Calculated properties

- Pb3ZrTiSnO9 (space group Pm): LDA (remark: doubtful) orientationally averaged effective hole mass (harmonic average) 0.653 m₀
- FeTlAs (space group No. 123): PBE total magnetic moment per atom 0.0 μ_B/atom
- Li4Y3Si4 (space group No. 71): r2SCAN volumetric mass density 3.35 g/cm³, energy above the lowest-energy combination of other phases 7 meV per atom, crystal binding energy relative to isolated atoms 4.01 eV per atom, DOS at the Fermi level 0.23 per eV per atom
- delafossite AgCrO2: r2SCAN+U, averaged at 300 K average hole effective mass 4.27 m₀
- YInCl2, 2D slab: rSCAN density of states within about 0.2 eV of the Fermi energy 0.928 states/eV per atom
- WSeTe, 2D slab, two layers, parallel, Te over a hollow: HSE06@PBE computed E_g (direct) 1.614 eV
- CsAuSi (space group No. 71): r2SCAN volumetric mass density 5.59 g/cm³, energy above the lowest-energy combination of other phases 88 meV per atom, crystal binding energy relative to isolated atoms 3.17 eV per atom, DOS at the Fermi level 0.27 per eV per atom
- TlSrBr3 (space group No. 63): r2SCAN+rVV10 ΔE_f -1.8 eV per atom
- D022 NbAl3 (space group No. 139): PBEsol volume per atom 16 Å³/atom
- K3Ca2Cu2 (space group No. 187): r2SCAN 300 K resistivity of 8-nm-wide square nanowires calculated with the r²SCAN functional 23.4 micro-ohm cm
- Sc2AlGaSiO8 (space group No. 8): r2SCAN (remark: doubtful: it includes the strain energy of another functional's geometry) ΔE_f -3.0 eV per atom
- Ag2IBr (space group No. 123): r2SCAN+rVV10 volumetric mass density 6.79 g/cm³, energy above the lowest-energy combination of other phases 14 meV per atom, crystal binding energy relative to isolated atoms 2.66 eV per atom
- NaNbO2 (space group No. 187): the Bethe-Salpeter equation (on r2SCAN's bands) lowest singlet exciton binding energy from the Bethe–Salpeter equation 0.219 eV, first bright exciton energy above S_1 0.000 meV, splitting between the lowest singlet and the first non-dark singlet 0.000 meV, total oscillator strength per unit volume of the lowest-energy bright exciton 2.23 per nm³, oscillator strength of the first bright exciton along its strongest polarization direction 3.3 per nm³, singlet–triplet energy gap ΔE_ST 77.6 meV
- TlAuTe3 (space group C2/c): r2SCAN+rVV10 ΔE_f -0.1 eV per atom
- Ac2MgS4 (space group No. 70): r2SCAN ΔE_f -2.2 eV per atom
- NiNbF6 (space group R-3): PBE volumetric mass density 3.73 g/cm³, energy above the lowest-energy combination of other phases 114 meV per atom, crystal binding energy relative to isolated atoms 4.88 eV per atom, DOS at the Fermi level 0.54 per eV per atom